Simulation summary

monoclinic AgInBr₅ (space group C2/c) / r2SCAN+rVV10 / net magnetic moment: 0.00 μB per formula unit